DFT results

Q: What does r²SCAN give for orthorhombic Y$_{2}$ZnAs (space group Amm2)?
A: The magnetic moment is 0.0 μ_B/atom.